At the DFT-r2SCAN level, cubic Rb2TaNbO6 in Fm-3m shows a formation energy per atom of -2.75 eV atom⁻¹. According to DFT-HSE06, the (0 0 1) surface of matlockite-type barium fluorochloride in P4/nmm (top layer Cl, then Ba, from the bulk band edges) has a valence band maximum below the vacuum level of 8.35 eV. According to DFT-r2SCAN, orthorhombic La3RhAg2 in Cmmm has a real relative permittivity (n² − k²) at 633 nm of 2.3 and an Im(ε) at 633 nm of 16. At the DFT-r2SCAN level, monoclinic Na2Sc2TcO6 in C2/m shows a magnitude of the Sc quadrupole coupling constant of 16.5 MHz, a highest NQR transition frequency for Sc of 3.52 MHz, a Vzz(Tc) of -3.76 ×10²¹ V/m², a technetium electric field gradient (EFG) asymmetry parameter of 0.99, a magnitude of the Tc quadrupole coupling constant of 11.7 MHz and a highest NQR transition frequency for Tc of 1.79 MHz. At the DFT-HSE06 level, rhombohedral LuGaO3 in R-3c shows a lowest zone-center optical phonon frequency (negative if imaginary) of -141.8 cm-1. At the DFT-r2SCAN level, orthorhombic Hf3Ti2Zn3 in Immm shows a G of 55.0 GPa, a Young's modulus of 143 GPa, a Poisson's ratio ν of 0.30, a theoretical density of 9.68 g/cm^3, a bulk modulus of 120 GPa and a universal anisotropy of 2.0. According to DFT-r2SCAN, the (1 0 0) surface of cubic Hf6Co16Si7 in Fm-3m (top layer 4 Co, then 4 Co and Hf) has an electron work function of 4.37 eV. At the DFT-r2SCAN level, rhombohedral TbHoN2 in R-3m shows a V/N of 14.6 Å³/atom. According to r2SCAN+U, orthorhombic LiPuO3 in Pnma has an energy above the convex hull of 107 meV per atom and a theoretical density of 7.86 g/cm^3. At the DFT-PBEsol level, Sc3RuCo2Ga3 in P-62m shows a V/N of 15.3 Å³/atom. According to DFT-r2SCAN, SnGe3 in P2/m has a V/N of 25.9 Å³/atom. At the DFT-r2SCAN level, Ba2MnPt3Sn4 in P-4m2 shows a Ba 5p electron count per atom (filled states) of 6.0, a band center ε_5p − EF of occupied Ba states of -13.37 eV, a Mn 3d electron count per atom (filled states) of 5.5, a band center ε_3d − EF of occupied Mn states of -3.37 eV, a Pt 5d electron count per atom (filled states) of 9.2 and a band center ε_5d − EF of occupied Pt states of -3.22 eV. According to r2SCAN+U+rVV10, WO3N2H4 in P3221 has a me* in the ab plane of 24 m0 and a conduction-band effective mass along c of 0.72 m0. At the DFT-r2SCAN level, hexagonal Y3Mg3Ag2Zn in P-62m shows a density of electronic states at εF of 0.68 per eV per atom. According to DFT-r2SCAN, cubic CsPbCl3 in Pm-3m has a formation energy per atom of -1.77 eV atom⁻¹. At the DFT-HSE06 level, Mg2HgSe3 in Cc shows a theoretical bandgap of 2.15 eV.